Calculated properties

| compound | symmetry | case | theory | remark | result |
|---|---|---|---|---|---|
| Ho$_{2}$Ni$_{2}$In | P4/mbm | - | r²SCAN | - | field gradient Vzz (Ni) 6.73 ×10²¹ V/m²; field gradient's asymmetry (Ni) 0.11; quadrupole coupling size (Ni) 26.4 MHz; highest NQR line (Ni) 13.2 MHz; field gradient Vzz (In) 9.51 ×10²¹ V/m²; field gradient's asymmetry (In) 0.00 |
| Ba2HfTiSe6 | R-3m | - | r2SCAN+rVV10 | - | plasma frequency 0.48 eV; rms Fermi velocity 2.59 ×10⁵ m/s; resistivity times mean free path 595 ×10⁻¹⁶ Ω m²; lowest plasma frequency 0.47 eV; highest plasma frequency 0.49 eV; resistivity times mean free path along best axis 586 ×10⁻¹⁶ Ω m² |
| Dy$_{7}$Co$_{4}$InGe$_{12}$ | P4/m | - | r²SCAN | - | nearest neighbours (Co–Ge) 2.31 Å; nearest neighbours (Dy–Ge) 2.93 Å; nearest neighbours (In–Ge) 2.97 Å |
| SrCa8As6 | R-3 | interstitial Sr | HSE06 | further charges may be stable | transition level above valence band (+2/+1) 1.81 eV; transition level below conduction band (+2/+1) 0.24 eV; transition level above valence band (+1/0) 1.99 eV; transition level below conduction band (+1/0) 0.06 eV |